Al4C2SeS (Pc) by r2SCAN meta-GGA => volume of the conventional unit cell 253.8 Å³, number of formula units Z 2
CuHgInTe2S (P1) by DFT (PBEsol) => unit-cell volume 335.3 Å³, number of atoms in the cell 12
Cs2Br3Cl3 (P21/m) by r2SCAN+rVV10 => unit cell volume 554.2 Å³, number of formula units Z 2
ScTiFe4 (F-43m) by r2SCAN meta-GGA => cell volume 335.3 Å³, number of atoms in the cell 24
CuZn10GaS12 (P3) by r2SCANh => cell volume (Z = 1) 466.8 Å³, volume per atom 19.45 Å³
Y3Ru (Pnma) by r2SCAN meta-GGA => volume of the conventional unit cell 429.8 Å³, number of atoms in the cell 16
SrPbCu4O6 (C2/m) by r2SCAN meta-GGA => volume of the conventional unit cell (24 atoms) 323.3 Å³
Ra2BaTiO5 (Fmmm) by r2SCAN meta-GGA => volume of the unit cell (Z = 8) 1339 Å³, volume per atom 18.60 Å³